Simulation summary

Formula	Method	Remark	Work of separation [J/m²]	Work of adhesion (at most twice the metal's surface energy) [J/m²]	Contact angle [degrees]
Au(111) on SrF2(111) (fluorite structure)	r²SCAN+rVV10	this method failed a lab check: a work of adhesion's change between two substrates	0.45	0.45	129